First-principles data

Q: What does r²SCAN + SOC give for BiCa4OSb (space group #107) (remark: The undoped crystal's own electrons and holes change the coefficient by 10 μV/K or more up to 10¹⁸ per cm³ at 900 K, and the second set's often at heavier doping and lower temperature too. Those values hang on the gap, and on giving electrons and holes the same relaxation time. r2SCAN usually makes a gap too narrow. HSE06 gives these bands a gap of 1.09 eV)?
A: The thermoelectric power of the undoped crystal parallel to the a axis at 600 K is -134 uV/K, the thermoelectric power of the undoped crystal parallel to the a axis at 900 K is -96 uV/K, the S_c (undoped, 600 K) is 245 uV/K and the S_c (undoped, 900 K) is 209 uV/K.

Task: estimate the r2SCAN result for RuPt8 (space group I4/mmm).
Answer: imaginary dielectric function ε_2 (interband only) at 3 eV 13 and imaginary dielectric function ε_2 (interband only) at 5 eV 4.9

Task: estimate the r2SCAN result for LaCuSnSe2S (space group Cmcm).
Answer: magnitude of the Cu quadrupole coupling constant 5.63 MHz, highest nuclear quadrupole resonance frequency of copper 3.04 MHz, electric field gradient V_zz at Sn -4.08 ×10²¹ V/m², tin electric field gradient (EFG) asymmetry parameter 0.64, electric field gradient V_zz at Se 3.22 ×10²¹ V/m² and selenium electric field gradient (EFG) asymmetry parameter 0.51

Q: What does PBEsol+DMFT give for CoNi3 (space group #139)?
A: The largest paramagnetic-state d-shell local moment at long times is 1.374 Bohr magnetons, the maximum equal-time d-shell moment is 1.783 Bohr magnetons and the mass enhancement m*/m is 2.900.

Task: estimate the r2SCAN result for In_Ge at the TiGe2(010)/Ge(001) interface (impurity sheet density 1.24×10¹⁴ cm⁻²) (remark: the contact is strongly strained; an idealized interface; this method failed its lab check).
Answer: relative energy when substituting for Ge in the bulk-like region of Ge (main interface site = 0) 0.83 eV, E(Ge site, 7th Ge atomic layer) − E(main interface site) 0.77 eV, E(Ge site, 3rd atomic layer of Ge) − E(main interface site) 0.40 eV, E(Ge site, 2nd atomic layer of Ge) − E(main interface site) 0.00 eV, energy on the substitutional site in the first atomic layer of Ge relative to the main interface site 0.06 eV and energy at the Ge site in bulk TiGe2 relative to the main interface site 0.54 eV

Task: estimate the HSE06 result for BaIrO3 (space group #15).
Answer: maximum absolute local magnetic moment on Ir (atomic-sphere integration) 0.73 Bohr magnetons and maximum absolute local magnetic moment on O (atomic-sphere integration) 0.17 Bohr magnetons

Q: What does r²SCAN+U give for CsFe2F6 (space group C2/m)?
A: The density ρ is 4.12 g/cc.

Task: estimate the r²SCAN+rVV10 result for KCaSbCl6 (space group P312).
Answer: ab-plane hole mass 8.6 mₑ and c-axis hole mass m_h,c 3.7 mₑ

Task: estimate the r2SCAN result for Al2B2O7Sr (space group #167).
Answer: calculated minimum vertical gap between the valence and conduction bands 5.31 eV

Task: estimate the HSE06 + SOC result for In0.75Ga0.25As/AlSb on In0.75Ga0.25As(110).
Answer: conduction band offset ΔE_c (positive if lower in the first layer) 0.948 eV, valence band offset ΔE_v (positive if lower in the second layer) -0.403 eV, calculated band gap of the first layer 0.421 eV and calculated band gap of the second layer 0.966 eV

Task: estimate the r2SCAN result for Ca8GeSn2 (space group #12).
Answer: number of electrons in occupied 4p states per Ge atom 4.3 and band center ε_4p − E_F of occupied Ge states -1.86 eV

Task: estimate the r2SCAN result for Cu2Zn7Zr3 (space group #166).
Answer: electric field gradient V_zz at Cu -1.94 ×10²¹ V/m², copper electric field gradient (EFG) asymmetry parameter 0.00, magnitude of the Cu quadrupole coupling constant 10.3 MHz and highest nuclear quadrupole resonance frequency of copper 5.17 MHz

Task: estimate the GW (G0W0 from r²SCAN) result for wurtz-stannite CdGeLi2O4 (start: r²SCAN).
Answer: calculated band-gap energy 5.0 eV

Q: What does r2SCAN give for La3AgIn2 (space group P4/mmm)?
A: The bulk modulus K is 51 GPa.

Task: estimate the r2SCAN result for Sc2Se3 (space group P-1).
Answer: minimum Sc–Se interatomic distance 2.67 Å

Task: estimate the r2SCAN result for Sc3RhIn3Sn2 (space group P-62m) (remark: metallic, and in good metals electrons carry most of the heat).
Answer: bulk/shear modulus ratio 1.85, longitudinal elastic wave velocity (v_l) 4.52 km s⁻¹, speed of sound (transverse waves) 2.53 km s⁻¹, v_m 2.82 km s⁻¹, T_D 300 K and κ_min 0.68 W/m·K

Q: What does r²SCAN+rVV10 give for amorphous Si0.83P0.17Ox (remark: a learned potential made the glass)?
A: The harmonic c_V at 500 K is 0.965 J/(g K) and the harmonic c_V at 600 K is 1.03 J/(g K).

Q: What does r2SCAN give for Au2B2S3Se (space group #5)?
A: The ⟨V_Bader⟩(Au) is 21.3 Å³, the ⟨V_Bader⟩(B) is 4.8 Å³, the ⟨V_Bader⟩(Se) is 21.6 Å³ and the ⟨V_Bader⟩(S) is 20.0 Å³.

Task: estimate the r²SCAN+rVV10 result for Br10CuY6 (space group #2).
Answer: number of electrons in occupied 4d states per Y atom 1.9, band center ε_4d − E_F of occupied Y states -3.28 eV, number of electrons in occupied 3d states per Cu atom 9.5, band center ε_3d − E_F of occupied Cu states -4.02 eV, number of electrons in occupied 4p states per Br atom 5.4 and band center ε_4p − E_F of occupied Br states -5.58 eV

Task: estimate the r²SCAN+rVV10 result for O2PbZr3 (space group #115).
Answer: ΔH_f -2.0 eV atom⁻¹

Q: What does HSE06 + SOC give for free holes in CdCu2GeSTe3 (space group #8)?
A: The maximum S²σ/τ at 300 K is 6.5 ×10¹⁰ W/(m K² s), the maximum S²σ/τ at 600 K is 24 ×10¹⁰ W/(m K² s) and the maximum S²σ/τ at 900 K is 45 ×10¹⁰ W/(m K² s).

Q: What does r2SCAN give for O17Sc4Si5Sr (space group #11)?
A: The highest phonon frequency ω_max is 1211 1/cm, the maximum longitudinal phonon frequency at the Gamma point is 1211 1/cm, the centroid of the phonon DOS is 470 1/cm, the equivalent Debye temperature for the first phonon frequency moment is 902 K, the widest gap in the phonon density of states is 115 1/cm and the phonon zero-point energy E_ZP is 87.5 meV/atom.

Q: What does r²SCAN+rVV10 give for amorphous Si68Al32 oxide (remark: a learned potential made the glass)?
A: The mean Born effective charge of aluminum is 2.62 e, the mean Born effective charge of oxygen is -1.63 e and the mean Born effective charge of silicon is 3.17 e.

Task: estimate the r2SCAN result for Fe5B2 (space group Cmmm).
Answer: rms vibrational amplitude of iron along a single axis at T = 0 K 0.037 Å and rms vibrational amplitude of boron along a single axis at T = 0 K 0.054 Å